DFT results

We ran DFT (r2SCAN) on ScCoSi3 (space group Cmmm) and found that its unit cell volume (Z = 4) is 301.0 Å³.
We ran DFT (PBEsol) on Cu3Au-type NiPt3 and found that its unit cell volume is 55.94 Å³ and its number of atoms in the cell is 4.
We ran DFT (LDA) on ordered NbAs0.5P0.5 (space group Imm2, No. 44) and found that its unit cell volume (8 atoms) is 129.0 Å³ and its volume per atom is 16.12 Å³.
We ran r²SCAN+rVV10 on Ag3As2 (space group Pbcm, No. 57) and found that its unit cell volume (80 atoms) is 1542 Å³.
We ran DFT (r2SCAN) on TaV2 (space group Cmcm, No. 63) and found that its unit cell volume (Z = 4) is 179.0 Å³ and its volume per atom is 14.91 Å³.
When Ge2SiS6 (space group Ibam, No. 72) is calculated with hybrid DFT (HSE06), the unit cell volume is 878.0 Å³ and the number of formula units Z is 4.
When Ni5Rh2Ga (space group P4/mmm) is calculated with DFT (r2SCAN), the unit cell volume is 95.04 Å³, the number of atoms in the cell is 8 and the volume per atom is 11.88 Å³.
When BaMn(AsO4)2 (space group C2/m, No. 12) is calculated with r²SCAN+U, the unit cell volume is 335.5 Å³ and the number of atoms in the cell is 24.
We ran DFT (r2SCAN) on SrPb2Te3 (space group C2/m, No. 12) and found that its unit cell volume is 432.2 Å³ and its number of formula units Z is 2.
When HfNbC2 (space group P4/mmm, No. 123) is calculated with DFT (PBE), the unit cell volume is 47.41 Å³ and the number of formula units Z is 1.
When α-bismuth oxide (space group P21/c, No. 14) is calculated with LAK, the unit cell volume is 354.8 Å³ and the number of formula units Z is 4.
When Ti8AsP3Sb4 (space group I4/mmm) is calculated with DFT (r2SCAN), the unit cell volume is 609.5 Å³ and the number of formula units Z is 2.
When TiMo2Ir (space group F-43m, No. 216) is calculated with DFT (PBEsol), the unit cell volume (16 atoms) is 238.3 Å³.
When Ba2SrRuSe6 (space group R-3, No. 148) is calculated with DFT (PBEsol), the unit cell volume (hexagonal axes, 30 atoms) is 833.9 Å³.
When HfPd2Ga2 (space group Pmmn, No. 59) is calculated with DFT (r2SCAN), the unit cell volume (Z = 2) is 162.5 Å³.
We ran DFT (r2SCAN) on Na2Li2Rh4Pd8Ge3Si3 (space group C2/m, No. 12) and found that its unit cell volume is 627.4 Å³ and its number of formula units Z is 2.
We ran rev-vdW-DF2 on GeBrF3 (space group I4mm, No. 107) and found that its unit cell volume is 184.6 Å³ and its number of formula units Z is 2.
When SrLa2Hg3 (space group P4/mmm, No. 123) is calculated with DFT (PBEsol), the unit cell volume is 174.0 Å³ and the number of formula units Z is 1.
We ran PBEsol+D3 on Mg4Se2I3Br (space group Cm, No. 8) and found that its unit cell volume is 525.9 Å³ and its number of formula units Z is 2.
When Ba2PaZrO6 (space group P4/mmm, No. 123) is calculated with DFT (r2SCAN), the unit cell volume is 164.6 Å³ and the number of formula units Z is 1.
When Sb4TeSe3Br4 (space group P3m1, No. 156) is calculated with optB86b-vdW, the unit cell volume is 367.5 Å³ and the number of atoms in the cell is 12.
When rock-salt gallium arsenide (space group Fm-3m, No. 225) is calculated with DFT (PBE), the unit cell volume is 158.0 Å³ and the number of formula units Z is 4.
When rhombohedral Sb (space group R-3m) is calculated with PET-OMat-S+D3(BJ) (machine-learned potential), the unit cell volume (hexagonal axes) is 180.9 Å³ and the number of atoms in the cell is 6.
When Lu2Ir5InB2 (space group Cmmm, No. 65) is calculated with DFT (r2SCAN), the unit cell volume is 594.4 Å³ and the number of atoms in the cell is 40.